According to EAM (force field), fcc Pb has a volume of the unit cell of 121.2 Å³, a number of atoms in the cell of 4 and a volume per atom of 30.31 Å³. According to PET-OMat-S (machine-learned potential), tetragonal GaInCu2Te4 in I-4 has a volume of the unit cell of 474.6 Å³, a number of atoms in the cell of 16 and a volume per atom of 29.66 Å³. At the r²SCAN+U+rVV10 level, PtVO4 in I41md shows a cell volume of 246.7 Å³, a number of atoms in the cell of 24 and a volume per atom of 10.28 Å³. At the GGA-PBEsol level, hexagonal Ga3CoTi2 in P63/mmc shows a unit cell volume of 168.6 Å³ and a number of atoms in the cell of 12. According to r2SCAN meta-GGA, orthorhombic PtRhMnTa in Pmmm has a unit-cell volume (4 atoms) of 59.32 Å³. At the HISS level, rhombohedral Ge6SnSSe6 in R3m shows a unit cell volume (hexagonal axes) of 1011 Å³ and a number of atoms in the cell of 42. According to r2SCAN meta-GGA, orthorhombic Ce3CaSe4 in Cmmm (remark: doubtful) has a unit cell volume of 435.9 Å³ and a number of atoms in the cell of 16. According to PET-OMat-S+D3(BJ) (machine-learned potential), HfSnSe4 in C2 has a volume of the unit cell (Z = 2) of 357.4 Å³.